Calculated properties

Q: What does r²SCAN, from the elastic constants give for N2OTiZn2 (space group Cmc2_1, orthorhombic)?
A: The v_L (polycrystal) is 6.76 km/s, the v_t (polycrystal) is 3.25 km/s and the Debye temperature θ_D calculated from elastic constants is 476 K.